First-principles data

We ran r2SCAN + spin-orbit coupling on RuNi$_{2}$Cr (Pmmn) and found that its orbital moment per Ni atom (M ∥ a) is 0.005 μ_B and its orbital moment per Ni atom (M ∥ c) is 0.011 μ_B. When K3TlCe3S8 (R-3m) is calculated with r2SCAN+rVV10, the magnitude of the spin contribution to the cerium magnetic moment in the presence of SOC is 0.66 μ_B. When Bi$_{2}$Sr$_{2}$O$_{5}$ (P2$_{1}$/m) is calculated with r²SCAN, the hole effective mass along [001] is 0.48 m_0 and the m$_{h}$* along b is 4.2 m_0. We ran r2SCAN+rVV10 on InTlP$_{2}$Se$_{6}$ (P-1) and found that its average QTAIM charge of Tl is 0.60 e, its average QTAIM charge of In is 1.20 e, its average QTAIM charge of P is 0.42 e and its average QTAIM charge of Se is -0.44 e. When GaBiSr$_{2}$S$_{5}$ (Cmc2$_{1}$) (300 K) is calculated with r2SCAN+rVV10, the κ-weighted median phonon group velocity for transport along the least conductive direction is 1.7 km s⁻¹ and the median lifetime of heat-carrying phonons along the direction of lowest thermal conductivity is 20 ps. We ran r²SCAN on ZrBeAcN$_{3}$ (P2$_{1}$/m) and found that its hull distance is 0.0 meV/atom, its cohesive energy E$_{c}$ is 6.09 eV/atom, its density is 7.47 g/cm3 and its formation enthalpy with spin-orbit coupling is -1.522 eV/atom. We ran r2SCAN+rVV10 on ErHCl (R-3m) and found that its root-mean-square displacement of Er along one axis at 0 K is 0.033 angstrom, its root-mean-square displacement of H along one axis at 0 K is 0.124 angstrom and its root-mean-square displacement of Cl along one axis at 0 K is 0.052 angstrom. We ran r²SCAN on Co$_{3}$Mn (I4/mmm) and found that its modulus of elasticity in shear is 104 GPa and its Young's modulus is 262 GPa. We ran r²SCAN on AlIn$_{3}$Ca$_{6}$ (P2$_{1}$/m) and found that its maximum ρλ over the transport axes is 96.5 ×10⁻¹⁶ Ω m². We ran r2SCAN+rVV10 on ScLi$_{2}$RbBr$_{6}$ (R-3) and found that its elastic constant C$_{11}$ is 36.1 GPa, its elastic constant C$_{12}$ is 11.0 GPa, its elastic constant C$_{13}$ is 7.2 GPa, its elastic constant C$_{33}$ is 21.1 GPa, its elastic constant C$_{44}$ is 5.5 GPa and its elastic constant C$_{14}$ is -1.2 GPa. We ran r²SCAN on RhNi$_{3}$Y$_{2}$Ge$_{4}$ (P-4m2) (remark: metallic, and in good metals electrons carry most of the heat) and found that its Pugh ratio (K/G) is 2.26, its v$_{l}$ is 5.33 km s⁻¹, its v$_{t}$ is 2.81 km s⁻¹, its mean sound speed is 3.15 km s⁻¹, its Debye characteristic temperature is 371 K and its minimum lattice thermal conductivity is 0.96 W/(m K). We ran GGA-PBEsol on In$_{2}$AlIr$_{3}$Ru$_{3}$Zr$_{3}$ (Imm2) and found that its atomic volume is 16.1 Å^3/atom.